First-principles data

A (1 1 0) slab of Ga2CuAsSe2 in Cmc2_1, No. 36 (11.9 Å film) was studied in GGA-PBEsol, where its surface ionization energy equals 4.74 eV.
SnMnCs2Cl6 in Fm-3m, No. 225 was studied in HSE, where its sizes of the largest moments within atomic spheres (Mn) equals 4.46 μB.
Within r²SCAN, Y2HfIr4Ga3 in P-4m2 is found to have a field gradient Vzz (Y) of 0.84 ×10²¹ V/m² and a field gradient's asymmetry (Hf) of 0.00.
Ga3CuAs2Te2 in P-4m2, No. 115 was studied in HSE06 + SOC, where its undoped Seebeck coefficient with scattering by density of states (600 K) equals -546 μV/K and its undoped Seebeck coefficient with scattering by density of states (900 K) equals -405 μV/K.
V3FeMn2O8 in R3m, No. 160 was studied in BEEF-vdW, where its formation energy equals -1.95 eV per atom.
A (2 1 1) slab of In2SeS2 in I4_1md, No. 109 was studied in r²SCAN+rVV10 (remark: perhaps lowered by a distortion), where its surface energy equals 0.56 J/m².
La2AsBi in P4/mmm, No. 123 was studied in BLYP, where its lowest optical phonon at the zone centre (negative if imaginary) equals 46.40 cm⁻¹.
The (11-20) surface of AgAlSe2 in P3m1 (3.7 Å film) was studied in HSEsol, where its calculated smallest direct gap equals 3.383 eV. As measured, bulk AgAlSe2 (chalcopyrite, I-42d) has a band gap of 2.55 eV.
Li2PdPb2 in Fddd was studied in r²SCAN, where its colour CIELAB (L*) equals 73, its colour CIELAB (a*) equals 8, its colour CIELAB (b*) equals 0.00 and its colour CIELAB (C*) equals 8.
Within r²SCAN, a (11-20) slab of MnZnCa3O6 in R-3c, No. 167 is found to have a surface energy of 1.18 J/m².
Within HSE, Al5Ag3Se9 in Pna2_1, No. 33 is found to have a calculated least direct gap of 2.42 eV.
Within r²SCAN+rVV10, CsTlTe2 in I4/mcm is found to have an electrons per atom (filled shells, Cs 5p) of 6.0, a band centre from the valence band top (filled shells, Cs 5p) of -8.26 eV, an electrons per atom (filled shells, Tl 6s) of 1.3, a band centre from the valence band top (filled shells, Tl 6s) of -6.03 eV, an electrons per atom (filled shells, Tl 6p) of 1.6 and an electrons per atom (filled shells, Te 5s) of 1.8.
Zr2HfSb2 in P4/mbm, No. 127 was studied in r²SCAN, where its interband ε2 (3 eV) equals 13 and its interband ε2 (5 eV) equals 12.
Fe3MnO5 in Cmcm, No. 63 was studied in r²SCAN+U, where its bulk over shear modulus equals 2.86, its longitudinal sound speed equals 7.02 km/s, its transverse sound speed equals 3.43 km/s, its mean sound speed equals 3.85 km/s, its Debye temperature equals 528 K and its minimum lattice thermal conductivity equals 1.6 W/(m K).
Within r²SCAN, MoScB3 in Cmcm, No. 63 is found to have an elastic constant (C44) of 234 GPa, an elastic constant (C55) of 243 GPa and an elastic constant (C66) of 243 GPa.
Within r²SCAN, AgHfGe in I4/mmm, No. 139 is found to have a volume of 18.1 Å³ per atom.